We ran r²SCAN+rVV10 on Hf2GeS6 (P-3m1) and found that its cell volume V is 193.0 Å³ and its number of formula units Z is 1.